Calculated properties

[DFT-r2SCAN] Co6Pd [R-3m]: conventional cell volume (hexagonal axes, Z = 3) = 242.2 Å³, volume per atom = 11.53 Å³
[PET-OMat-S (machine-learned potential)] MgFeF4 [Cmmm]: conventional cell volume (Z = 2) = 145.0 Å³
[DFT-r2SCAN] TbAg2O4 [C2/c]: conventional cell volume = 353.6 Å³, number of atoms in the cell = 28
[SevenNet-l3i5 (machine-learned potential)] Cs2RbF3 [I4/mmm]: conventional cell volume (Z = 2) = 326.5 Å³, volume per atom = 27.21 Å³
[DFT-PBEsol] CdAl2Se4 [P-42m]: conventional cell volume (Z = 1) = 176.5 Å³
[DFT-PBE] antifluorite Na2Se [Fm-3m]: conventional cell volume = 321.3 Å³, number of formula units Z = 4
[DFT-PBEsol] V2CrFe [C2]: conventional cell volume = 92.81 Å³, number of atoms in the cell = 8
[DFT-r2SCAN] Pd3Pt3NiSn [Amm2]: conventional cell volume = 242.3 Å³, number of atoms in the cell = 16
[DFT-PBEsol] TiTaGe2Si2 [C2]: conventional cell volume = 178.7 Å³, number of formula units Z = 2
[rVV10] FrBiBr6 [R-3]: conventional cell volume (hexagonal axes, Z = 3) = 853.8 Å³, volume per atom = 35.57 Å³
[DFT-r2SCAN] CaAu4In2 [I4/mmm]: conventional cell volume = 290.7 Å³, number of formula units Z = 2, volume per atom = 20.77 Å³
[DFT-r2SCAN] PdAu3Bi4 [Pmm2]: conventional cell volume (8 atoms) = 189.2 Å³
[MACE-MPA-0 (machine-learned potential)] MoN [P6_3/mmc]: conventional cell volume (8 atoms) = 79.48 Å³
[DFT (LDA)] Ni4In5Sn3 [P-43m]: conventional cell volume (12 atoms) = 221.9 Å³
[PET-OMAD-S (machine-learned potential)] BaZnHgGa2 [Imm2]: conventional cell volume = 228.0 Å³, number of atoms in the cell = 10, volume per atom = 22.80 Å³
[DFT (LDA)] LiCdBN2 [I-4m2]: conventional cell volume = 142.6 Å³, number of formula units Z = 2, volume per atom = 14.26 Å³
[DFT-r2SCAN] tetragonal PbTiO3 [P4mm]: conventional cell volume (5 atoms) = 65.28 Å³, volume per atom = 13.06 Å³
[r2SCAN+rVV10] CuGeSiP3 [Cm]: conventional cell volume (12 atoms) = 219.8 Å³
[DFT-PBEsol] V2RhC [P6_3/mmc]: conventional cell volume (Z = 2) = 89.28 Å³, volume per atom = 11.16 Å³
[DFT-r2SCAN] V3Cr2B2C3 [Cmmm]: conventional cell volume (Z = 2) = 173.2 Å³
[TPSS] NaInO2 [R-3m]: conventional cell volume (hexagonal axes) = 187.2 Å³, number of atoms in the cell = 12
[DFT-HSE06] Pd3In2Sn3 [R-3m]: conventional cell volume (hexagonal axes) = 493.8 Å³, number of formula units Z = 3
[PBEsol+D3] SrCaTe2 [P4/mmm]: conventional cell volume = 132.5 Å³, number of formula units Z = 1
[DFT-r2SCAN] Er6MnBi2 [P-62m]: conventional cell volume = 249.8 Å³, number of formula units Z = 1, volume per atom = 27.75 Å³